First-principles data

| crystal | space group | theory | result |
|---|---|---|---|
| GaAl$_{4}$As$_{5}$ | I$\bar{4}$m2, tetragonal | DFT (LDA) | conventional cell volume 448.3 Å³; number of atoms in the cell 20; volume per atom 22.42 Å³ |
| calcium monophosphide | Fm$\bar{3}$m, cubic | DFT (r2SCAN) | unit cell volume 200.8 Å³; number of formula units Z 4; volume per atom 25.10 Å³ |
| Sc4InAl | P-6m2 | MACE-MPA-0 (machine-learned potential) | unit-cell volume 134.3 Å³; number of formula units Z 1; volume per atom 22.38 Å³ |
| TlCuHg$_{2}$F$_{8}$ | P$\bar{1}$, triclinic | r2SCAN+U | volume of the conventional unit cell 169.2 Å³; number of formula units Z 1 |
| SrAg$_{2}$GeSi | I4mm, tetragonal | DFT (r2SCAN) | volume of the unit cell 208.2 Å³; number of formula units Z 2 |
| Ga$_{2}$AlSbAs$_{2}$ | C222, orthorhombic | HISS | volume of the conventional unit cell (24 atoms) 477.8 Å³ |
| CaYSn$_{2}$ | P4/mmm, tetragonal | DFT (r2SCAN) | unit cell volume (4 atoms) 109.0 Å³; volume per atom 27.25 Å³ |
| Ta2W3CrC6 | Cm | PET-OMat-S (machine-learned potential) | unit cell volume 252.4 Å³; number of formula units Z 2 |
| lithium nickel oxide | P4/mmm, tetragonal | PET-OMat-S (machine-learned potential) | cell volume V 33.98 Å³; number of atoms in the cell 4 |
| Ca$_{2}$ScSe$_{3}$ | Immm, orthorhombic | DFT (LDA) | unit cell volume 267.9 Å³; number of atoms in the cell 12 |
| Sc$_{2}$InAlN$_{4}$ | R$\bar{3}$m, rhombohedral | PET-OMat-S (machine-learned potential) | unit cell volume (hexagonal axes, 24 atoms) 267.2 Å³ |
| ReMoO$_{6}$ | P4mm, tetragonal | PET-OMat-S (machine-learned potential) | cell volume 111.1 Å³; number of atoms in the cell 8; volume per atom 13.88 Å³ |